Calculated properties

- Zn₂Mg₂SeTe₃ (R3m, no. 160), -1% [112̄0] uniaxial strain: AM05 strain energy 0.531 meV per atom, uniaxial stress (tension positive) -0.571 GPa
- clinopyroxene CaNiGe₂O₆: r2SCAN+U AFM ordering temperature (TN) 13 K, molecular-field ordering temperature 19 K, paramagnetic Curie temperature θp -5.3 K, magnon bandwidth 6.6 meV, maximum spin-wave velocity 2.3 km s⁻¹, slowest magnon speed 1.1 km s⁻¹
- Cs₃BiV₂O₈ (P3̄m1, no. 164): r²SCAN average volume per atom 20 Å3/atom
- ZrNi₁₅Si₄ (P4/mmm, no. 123): r²SCAN color coordinate L* 84, redness (a*) -1, color parameter b* 8, C*ab 8
- KBiSnCl₆ (P4₂nm, no. 102): r2SCAN+rVV10 mean atoms-in-molecules (AIM) basin volume for K 20.8 Å³, mean atoms-in-molecules (AIM) basin volume for Bi 20.6 Å³, mean atoms-in-molecules (AIM) basin volume for Sn 22.6 Å³, mean atoms-in-molecules (AIM) basin volume for Cl 35.8 Å³
- ScNbGe (I4/mmm): r²SCAN mean atoms-in-molecules (AIM) basin volume for Sc 12.1 Å³, mean atoms-in-molecules (AIM) basin volume for Nb 17.5 Å³, mean atoms-in-molecules (AIM) basin volume for Ge 27.0 Å³
- NaAmGeO4 (Pnma): r²SCAN saturation magnetization 0.68 T
- PdSeO₃ (P2₁/m, no. 11), native Pd interstitial, assuming phase equilibrium with the bulk decomposition products: r2SCAN+rVV10 with HSE06 band edges formation energy in the +2 charge state with the Fermi level at the valence band maximum 0.58 eV, formation energy in the +1 charge state with the Fermi level at the valence band maximum 0.62 eV, formation energy in the 0 charge state with the Fermi level at the valence band maximum 1.77 eV, formation energy in the -1 charge state with the Fermi level at the valence band maximum 4.23 eV
- Ni₂Mn₃O₈ (Pmn2₁, no. 31): r2SCAN+U with the gap of HSE06, with independent particles extinction coefficient k of the film at 248 nm 1.41, refractive index n of the film at 248 nm 2.90
- Ca3Ge2P4 (P21/c), electrons: r2SCAN + SOC (remark: The undoped crystal's own electrons and holes change the coefficient by 10 μV/K or more up to 10¹⁸ per cm³ at 900 K, and the second set's often at heavier doping and lower temperature too. Those values hang on the gap, and on giving electrons and holes the same relaxation time. r2SCAN usually makes a gap too narrow. HSE06 gives these bands a gap of 1.37 eV) Seebeck coefficient S at T = 600 K and doping concentration 1e+18 cm⁻³ -619 uV/K, Seebeck coefficient S at T = 600 K and doping concentration 1e+19 cm⁻³ -421 uV/K, Seebeck coefficient S at T = 600 K and doping concentration 1e+20 cm⁻³ -231 uV/K, Seebeck coefficient S at T = 600 K and doping concentration 1e+21 cm⁻³ -70 uV/K
- Sr₂CaSe₃ (Cmcm, no. 63), under +1.12% shear between [001] and [010]: LDA computed lowest direct band-gap energy E_dir 2.003 eV
- SrCaRu₂Si₄ (Pm, no. 6): r²SCAN Ru 4d PDOS per atom integrated over occupied states 7.7, Ru 4d-band center vs. EF (occupied states) -2.59 eV, Si 3p PDOS per atom integrated over occupied states 3.0, Si 3p-band center vs. EF (occupied states) -3.27 eV
- Mo5Ge3 (I4/mcm), neutral Mo vacancy, site 4b at 0 0.5 0.25, Mo-rich: r²SCAN defect formation energy without geometry optimisation 1.35 eV, total magnetic moment change ΔM 0.0 μB
- VRuRh₆Ir (Cmmm, no. 65): r2SCAN, for the best-conducting or the mean polarisation first plasmon energy Ep (best-conducting or mean polarisation) 9.49 eV
- Ba₃Pd₄Zn₄ (I4̄3m, no. 217): r²SCAN first-neighbor distance r(Pd–Zn) 2.51 Å, first-neighbor distance r(Ba–Zn) 3.29 Å
- Rb₂TaPo₃O₁₂ (R3̄m, no. 166): r²SCAN mean atoms-in-molecules (AIM) basin volume for Rb 30.7 Å³, mean atoms-in-molecules (AIM) basin volume for Ta 9.0 Å³, mean atoms-in-molecules (AIM) basin volume for Po 12.3 Å³, mean atoms-in-molecules (AIM) basin volume for O 16.5 Å³
- Li₅Pt₂H₉ (I4/mcm, no. 140), n-type conduction: HSE06 + SOC Seebeck coefficient S at room temperature and doping concentration 1e+18 cm⁻³ -386 uV/K, Seebeck coefficient S at room temperature and doping concentration 1e+19 cm⁻³ -196 uV/K, Seebeck coefficient S at room temperature and doping concentration 1e+20 cm⁻³ -59 uV/K
- Zn₅S₄Te (I4̄m2, no. 119): GGA-PBEsol lowest Γ-point phonon frequency excluding acoustic modes (imaginary reported as negative) 49.07 1/cm
- amorphous Hf18Ti7Te75 oxide: r2SCAN+rVV10 (remark: a learned potential made the glass; this method failed its lab check; its conductivities tend to be low) thermal conductivity (Allen-Feldman, 100 K) 0.296 W/m·K, thermal conductivity (Allen-Feldman, 150 K) 0.386 W/m·K, thermal conductivity (Allen-Feldman, 200 K) 0.450 W/m·K, thermal conductivity (Allen-Feldman, 250 K) 0.496 W/m·K, thermal conductivity (Allen-Feldman, 400 K) 0.572 W/m·K, thermal conductivity (Allen-Feldman, 500 K) 0.596 W/m·K
- ScAsS (P4/nmm, no. 129): r²SCAN NN As–As separation 2.60 Å, first-neighbor distance r(Sc–S) 2.67 Å
- ScZr₂Pd₉ (P4/mmm, no. 123): r²SCAN σ_abs/V for a small spherical nanoparticle in water at λ = 400–700 nm 7.4 μm²/μm³, σ_abs/V for a small spherical nanoparticle in water at λ = 700–1350 nm 1.1 μm²/μm³
- FeSi-type OsSi (P2₁3, no. 198): r²SCAN computed direct gap Eg^dir 0.67 eV; vs experiment: band gap = 0.34 eV (direct)
- Ti₂AuAl (P4/mmm, no. 123): r²SCAN σ_abs/V for a small spherical nanoparticle in water at λ = 400–700 nm 18 μm²/μm³, σ_abs/V for a small spherical nanoparticle in water at λ = 700–1350 nm 6.5 μm²/μm³
- Ca₃MnN₃ (Cmcm, no. 63), neutral N vacancy (6-fold site), 56-atom host supercell, chemical potentials taken from the elemental phases: r2SCAN+rVV10 (remark: doubtful) defect formation energy 3.6 eV